Computed values

Ag2MgSnS4 (P-42m), electrons / HSE06 + SOC / thermoelectric power (TEP) at 900 K with doping of 1e+18 per cubic centimetre: -498 μV K⁻¹ / thermoelectric power (TEP) at 900 K with doping of 1e+19 per cubic centimetre: -306 μV K⁻¹ / thermoelectric power (TEP) at 900 K with doping of 1e+20 per cubic centimetre: -149 μV K⁻¹
hexagonal DyMgIn (P$\bar{6}$2m, No. 189), n-type carriers / hybrid DFT (HSE06) / thermoelectric power (TEP) at 900 K with doping of 1e+18 per cubic centimetre: -26 μV K⁻¹ / thermoelectric power (TEP) at 900 K with doping of 1e+19 per cubic centimetre: -27 μV K⁻¹ / thermoelectric power (TEP) at 900 K with doping of 1e+20 per cubic centimetre: -28 μV K⁻¹ / thermoelectric power (TEP) at 900 K with doping of 1e+21 per cubic centimetre: -34 μV K⁻¹
YSiF7 (P21), electrons / HSE06 + SOC (remark: The electrons are so heavy that they may hop rather than move in bands, which the calculation assumes) / thermoelectric power (TEP) at 900 K with doping of 1e+18 per cubic centimetre: -800 μV K⁻¹ / thermoelectric power (TEP) at 900 K with doping of 1e+19 per cubic centimetre: -602 μV K⁻¹ / thermoelectric power (TEP) at 900 K with doping of 1e+20 per cubic centimetre: -403 μV K⁻¹ / thermoelectric power (TEP) at 900 K with doping of 1e+21 per cubic centimetre: -203 μV K⁻¹
La2Mo2O9 (P1), holes / r²SCAN + SOC (remark: The holes are so heavy that they may hop rather than move in bands, which the calculation assumes) / thermoelectric power (TEP) at 900 K with doping of 1e+18 per cubic centimetre: 818 μV K⁻¹ / thermoelectric power (TEP) at 900 K with doping of 1e+19 per cubic centimetre: 619 μV K⁻¹ / thermoelectric power (TEP) at 900 K with doping of 1e+20 per cubic centimetre: 421 μV K⁻¹ / thermoelectric power (TEP) at 900 K with doping of 1e+21 per cubic centimetre: 221 μV K⁻¹
tetragonal Mg$_{3}$BN$_{3}$ (P4/mmm, No. 123), n-type carriers / HSE06 + SOC / thermoelectric power (TEP) at 900 K with doping of 1e+18 per cubic centimetre: -501 μV K⁻¹ / thermoelectric power (TEP) at 900 K with doping of 1e+19 per cubic centimetre: -308 μV K⁻¹ / thermoelectric power (TEP) at 900 K with doping of 1e+20 per cubic centimetre: -136 μV K⁻¹
monoclinic AgHgAsS$_{3}$ (Cc, No. 9), valence-band holes / r²SCAN + SOC / thermoelectric power (TEP) at 900 K with doping of 1e+18 per cubic centimetre: 765 μV K⁻¹ / thermoelectric power (TEP) at 900 K with doping of 1e+19 per cubic centimetre: 569 μV K⁻¹ / thermoelectric power (TEP) at 900 K with doping of 1e+20 per cubic centimetre: 372 μV K⁻¹ / thermoelectric power (TEP) at 900 K with doping of 1e+21 per cubic centimetre: 182 μV K⁻¹
monoclinic Ag$_{2}$In$_{2}$Se$_{3}$S (C2, No. 5), valence-band holes / HSE06 + SOC / thermoelectric power (TEP) at 900 K with doping of 1e+18 per cubic centimetre: 678 μV K⁻¹ / thermoelectric power (TEP) at 900 K with doping of 1e+19 per cubic centimetre: 485 μV K⁻¹ / thermoelectric power (TEP) at 900 K with doping of 1e+20 per cubic centimetre: 297 μV K⁻¹ / thermoelectric power (TEP) at 900 K with doping of 1e+21 per cubic centimetre: 142 μV K⁻¹
HfAuGa (P-6m2), holes / r²SCAN + SOC (remark: The undoped crystal's own electrons and holes change the coefficient by 10 μV/K or more up to 10²¹ per cm³ at 300 K, up to 10²¹ at 600 K and up to 10²¹ at 900 K, and the second set's often at heavier doping and lower temperature too. Those values, of which some even have their sign reversed, hang on the overlap, and on giving electrons and holes the same relaxation time. HSE06 gives these bands no gap) / thermoelectric power (TEP) at 900 K with doping of 1e+18 per cubic centimetre: -14 μV K⁻¹ / thermoelectric power (TEP) at 900 K with doping of 1e+19 per cubic centimetre: -14 μV K⁻¹ / thermoelectric power (TEP) at 900 K with doping of 1e+20 per cubic centimetre: -13 μV K⁻¹ / thermoelectric power (TEP) at 900 K with doping of 1e+21 per cubic centimetre: 2 μV K⁻¹
rhombohedral InSiTe (R$\bar{3}$m, No. 166), valence-band holes / r²SCAN + SOC (remark: The undoped crystal's own electrons and holes change the coefficient by 10 μV/K or more up to 10¹⁸ per cm³ at 600 K and up to 10¹⁹ at 900 K, and the second set's often at heavier doping and lower temperature too. Those values, of which some even have their sign reversed, hang on the gap, and on giving electrons and holes the same relaxation time. r2SCAN usually makes a gap too narrow. HSE06 gives these bands a gap of 0.78 eV) / thermoelectric power (TEP) at 900 K with doping of 1e+18 per cubic centimetre: -12 μV K⁻¹ / thermoelectric power (TEP) at 900 K with doping of 1e+19 per cubic centimetre: 285 μV K⁻¹ / thermoelectric power (TEP) at 900 K with doping of 1e+20 per cubic centimetre: 161 μV K⁻¹
orthorhombic PbSO$_{4}$ (Pnma, No. 62), n-type carriers / r²SCAN + SOC / thermoelectric power (TEP) at 900 K with doping of 1e+18 per cubic centimetre: -798 μV K⁻¹ / thermoelectric power (TEP) at 900 K with doping of 1e+19 per cubic centimetre: -599 μV K⁻¹ / thermoelectric power (TEP) at 900 K with doping of 1e+20 per cubic centimetre: -401 μV K⁻¹ / thermoelectric power (TEP) at 900 K with doping of 1e+21 per cubic centimetre: -204 μV K⁻¹
hexagonal BaCuP (P6$_{3}$/mmc, No. 194), n-type carriers / r²SCAN + SOC (remark: The undoped crystal's own electrons and holes change the coefficient by 10 μV/K or more up to 10²⁰ per cm³ at 300 K, up to 10²¹ at 600 K and up to 10²¹ at 900 K, and the second set's often at heavier doping and lower temperature too. Those values, of which some even have their sign reversed, hang on the overlap, and on giving electrons and holes the same relaxation time. r2SCAN can close a real gap. HSE06 gives these bands no gap) / thermoelectric power (TEP) at 900 K with doping of 1e+19 per cubic centimetre: 1 μV K⁻¹ / thermoelectric power (TEP) at 900 K with doping of 1e+20 per cubic centimetre: -5 μV K⁻¹ / thermoelectric power (TEP) at 900 K with doping of 1e+21 per cubic centimetre: -45 μV K⁻¹
ScAlTeO6 (P-31c), holes / HSE06 + SOC / thermoelectric power (TEP) at 900 K with doping of 1e+18 per cubic centimetre: 883 μV K⁻¹ / thermoelectric power (TEP) at 900 K with doping of 1e+19 per cubic centimetre: 685 μV K⁻¹ / thermoelectric power (TEP) at 900 K with doping of 1e+20 per cubic centimetre: 487 μV K⁻¹ / thermoelectric power (TEP) at 900 K with doping of 1e+21 per cubic centimetre: 290 μV K⁻¹
orthorhombic ZnInGaO$_{4}$ (Cmcm, No. 63), valence-band holes / HSE06 + SOC / thermoelectric power (TEP) at 900 K with doping of 1e+18 per cubic centimetre: 820 μV K⁻¹ / thermoelectric power (TEP) at 900 K with doping of 1e+19 per cubic centimetre: 621 μV K⁻¹ / thermoelectric power (TEP) at 900 K with doping of 1e+20 per cubic centimetre: 423 μV K⁻¹ / thermoelectric power (TEP) at 900 K with doping of 1e+21 per cubic centimetre: 226 μV K⁻¹
monoclinic Bi$_{2}$MgPtO$_{6}$ (P2$_{1}$/c, No. 14), valence-band holes / HSE06 + SOC / thermoelectric power (TEP) at 900 K with doping of 1e+18 per cubic centimetre: 785 μV K⁻¹ / thermoelectric power (TEP) at 900 K with doping of 1e+19 per cubic centimetre: 587 μV K⁻¹ / thermoelectric power (TEP) at 900 K with doping of 1e+20 per cubic centimetre: 390 μV K⁻¹ / thermoelectric power (TEP) at 900 K with doping of 1e+21 per cubic centimetre: 202 μV K⁻¹
davanite (K$_{2}$TiSi$_{6}$O$_{15}$), valence-band holes / HSE06 + SOC / thermoelectric power (TEP) at 900 K with doping of 1e+18 per cubic centimetre: 774 μV K⁻¹ / thermoelectric power (TEP) at 900 K with doping of 1e+19 per cubic centimetre: 575 μV K⁻¹ / thermoelectric power (TEP) at 900 K with doping of 1e+20 per cubic centimetre: 376 μV K⁻¹ / thermoelectric power (TEP) at 900 K with doping of 1e+21 per cubic centimetre: 173 μV K⁻¹
monoclinic LiYO$_{2}$, valence-band holes / HSE06 + SOC / thermoelectric power (TEP) at 900 K with doping of 1e+18 per cubic centimetre: 839 μV K⁻¹ / thermoelectric power (TEP) at 900 K with doping of 1e+19 per cubic centimetre: 641 μV K⁻¹ / thermoelectric power (TEP) at 900 K with doping of 1e+20 per cubic centimetre: 442 μV K⁻¹ / thermoelectric power (TEP) at 900 K with doping of 1e+21 per cubic centimetre: 244 μV K⁻¹
CdIn4As4S (R3m), electrons / r²SCAN + SOC (remark: The undoped crystal's own electrons and holes change the coefficient by 10 μV/K or more up to 10¹⁸ per cm³ at 600 K and up to 10¹⁸ at 900 K, and the second set's often at heavier doping and lower temperature too. Those values hang on the gap, and on giving electrons and holes the same relaxation time. r2SCAN usually makes a gap too narrow. HSE06 gives these bands a gap of 0.39 eV) / thermoelectric power (TEP) at 900 K with doping of 1e+18 per cubic centimetre: -113 μV K⁻¹ / thermoelectric power (TEP) at 900 K with doping of 1e+19 per cubic centimetre: -104 μV K⁻¹
pyrite-type PtBi2 (Pa-3), holes / HSE06 + SOC / thermoelectric power (TEP) at 900 K with doping of 1e+18 per cubic centimetre: 9 μV K⁻¹ / thermoelectric power (TEP) at 900 K with doping of 1e+19 per cubic centimetre: 10 μV K⁻¹ / thermoelectric power (TEP) at 900 K with doping of 1e+20 per cubic centimetre: 13 μV K⁻¹ / thermoelectric power (TEP) at 900 K with doping of 1e+21 per cubic centimetre: 30 μV K⁻¹
Ba2ScTaS6 (P21/c), holes / HSE06 + SOC / thermoelectric power (TEP) at 900 K with doping of 1e+18 per cubic centimetre: 791 μV K⁻¹ / thermoelectric power (TEP) at 900 K with doping of 1e+19 per cubic centimetre: 598 μV K⁻¹ / thermoelectric power (TEP) at 900 K with doping of 1e+20 per cubic centimetre: 401 μV K⁻¹ / thermoelectric power (TEP) at 900 K with doping of 1e+21 per cubic centimetre: 211 μV K⁻¹
tetragonal InPS$_{4}$ (I$\bar{4}$, No. 82), valence-band holes / HSE06 + SOC / thermoelectric power (TEP) at 900 K with doping of 1e+18 per cubic centimetre: 743 μV K⁻¹ / thermoelectric power (TEP) at 900 K with doping of 1e+19 per cubic centimetre: 545 μV K⁻¹ / thermoelectric power (TEP) at 900 K with doping of 1e+20 per cubic centimetre: 350 μV K⁻¹ / thermoelectric power (TEP) at 900 K with doping of 1e+21 per cubic centimetre: 178 μV K⁻¹
trigonal MgCdTe$_{2}$ (P3m1, No. 156), n-type carriers / HSE06 + SOC / thermoelectric power (TEP) at 900 K with doping of 1e+18 per cubic centimetre: -394 μV K⁻¹ / thermoelectric power (TEP) at 900 K with doping of 1e+19 per cubic centimetre: -206 μV K⁻¹ / thermoelectric power (TEP) at 900 K with doping of 1e+20 per cubic centimetre: -74 μV K⁻¹
tetragonal AgIO$_{4}$ (I4$_{1}$/a, No. 88), n-type carriers / r²SCAN + SOC (remark: The undoped crystal's own electrons and holes change the coefficient by 10 μV/K or more up to 10¹⁹ per cm³ at 600 K and up to 10¹⁹ at 900 K, and the second set's often at heavier doping and lower temperature too. Those values hang on the gap, and on giving electrons and holes the same relaxation time. r2SCAN usually makes a gap too narrow. HSE06 gives these bands a gap of 1.62 eV) / thermoelectric power (TEP) at 900 K with doping of 1e+18 per cubic centimetre: -214 μV K⁻¹ / thermoelectric power (TEP) at 900 K with doping of 1e+19 per cubic centimetre: -208 μV K⁻¹ / thermoelectric power (TEP) at 900 K with doping of 1e+20 per cubic centimetre: -136 μV K⁻¹
tetragonal Cd$_{2}$TeS (I$\bar{4}$2d, No. 122), valence-band holes / HSE06 + SOC / thermoelectric power (TEP) at 900 K with doping of 1e+18 per cubic centimetre: 665 μV K⁻¹ / thermoelectric power (TEP) at 900 K with doping of 1e+19 per cubic centimetre: 467 μV K⁻¹ / thermoelectric power (TEP) at 900 K with doping of 1e+20 per cubic centimetre: 279 μV K⁻¹ / thermoelectric power (TEP) at 900 K with doping of 1e+21 per cubic centimetre: 122 μV K⁻¹
hexagonal MoN$_{2}$ (P6$_{3}$/mmc, No. 194), valence-band holes / HSE06 + SOC / thermoelectric power (TEP) at 900 K with doping of 1e+18 per cubic centimetre: 631 μV K⁻¹ / thermoelectric power (TEP) at 900 K with doping of 1e+19 per cubic centimetre: 434 μV K⁻¹ / thermoelectric power (TEP) at 900 K with doping of 1e+20 per cubic centimetre: 248 μV K⁻¹ / thermoelectric power (TEP) at 900 K with doping of 1e+21 per cubic centimetre: 103 μV K⁻¹